| compound | symmetry | method | Zn–neighbour distance averaged over the 11 closest atoms [Å] |
|---|---|---|---|
| Zr4ZnAg3In4 | Imm2 | DFT-r2SCAN | 3.017 |